First-principles data

Formula, Symmetry, Theory, Hole polaron binding energy (Fröhlich model) [meV], Fröhlich binding energy for electrons [meV]
Ga2TeS2, I41md, r²SCAN, 50, 22